Simulation summary

Within r²SCAN, orthorhombic Li$_{2}$CaRhF$_{8}$ in Cmmm is found to have a unit cell volume of 294.0 Å³ and a number of formula units Z of 2.

monoclinic La$_{3}$PdSi$_{3}$ in C2/m was studied in r²SCAN, where its cell volume V equals 685.4 Å³, its number of atoms in the cell equals 28 and its volume per atom equals 24.48 Å³.

Within r²SCAN, tetragonal Ti$_{8}$Pd$_{3}$Ag in P4/mmm is found to have a unit-cell volume of 195.1 Å³ and a number of atoms in the cell of 12.

rhombohedral AlGaO$_{3}$ in R3c was studied in MACE-MPA-0+D3(BJ) (machine-learned potential), where its unit-cell volume (hexagonal axes, Z = 6) equals 274.5 Å³ and its volume per atom equals 9.149 Å³.

Within PET-OMat-S (machine-learned potential), tetragonal MgCdO$_{2}$ in P4/mmm is found to have a unit-cell volume (4 atoms) of 48.16 Å³.

Within HISS, orthorhombic MoWIrCu in F222 is found to have a unit cell volume of 224.5 Å³ and a number of formula units Z of 4.

CaAgCuSi2 in F222 was studied in BEEF-vdW, where its cell volume V equals 364.5 Å³ and its number of atoms in the cell equals 20.

tetragonal Zr$_{4}$AuIn$_{3}$ in P4/mmm was studied in r²SCAN+rVV10, where its unit cell volume (8 atoms) equals 168.4 Å³.